PBE0 predicts that orthorhombic BaCoF4 [Cmc2_1, No. 36] has a ΔH_f of -3.31 eV/atom.
r2SCAN predicts that tetragonal Ca2Pd2O5 [P4_2/m, No. 84] has a ΔH_f of -1.68 eV/atom.
r2SCAN+U predicts that CrTiF6 [I4/mmm] has a ΔH_f of -3.29 eV/atom.
MACE-MPA-0 (machine-learned potential) gives RbCu2AgTeSe [Cm] a ΔH_f of -0.37 eV/atom.
HSE06 gives hexagonal ZrAuAl [P-6m2, No. 187] a ΔH_f of -0.68 eV/atom.
PBE0 gives cubic KLa3Lu2Ti2O12 [Pn-3, No. 201] a ΔH_f of -3.39 eV/atom.
r2SCAN+rVV10 gives monoclinic PbSb3OSe2S2F [C2/m, No. 12] a ΔH_f of -0.86 eV/atom.
r2SCAN gives a substitutionally disordered alloy of (Cu0.75Au0.25)2O [Pn-3m, No. 224] a ΔH_f of -0.36 eV/atom.
r2SCAN predicts that tetragonal VPt8 [I4/mmm, No. 139] has a ΔH_f of -0.29 eV/atom.
r2SCAN+U gives orthorhombic Li5VCl8 [Cmmm, No. 65] a ΔH_f of -1.90 eV/atom.
r2SCAN predicts that orthorhombic Tm3CoSi2 [Pnma, No. 62] has a ΔH_f of -0.72 eV/atom.
r2SCAN+rVV10 gives rhombohedral Sb4Te3 [R-3m, No. 166] a ΔH_f of -0.09 eV/atom.
r2SCAN+rVV10 gives monoclinic Zn3(TeO3)2Cl2 [C2/m, No. 12] a ΔH_f of -1.35 eV/atom.
r2SCAN predicts that LaCo3SiB [P6/mmm] has a ΔH_f of -0.40 eV/atom.
MACE-MPA-0 (machine-learned potential) gives LaSn2 [I41/amd] a ΔH_f of -0.54 eV/atom.
r2SCAN gives tetragonal ScCu2 [I4/mmm, No. 139] a ΔH_f of -0.24 eV/atom.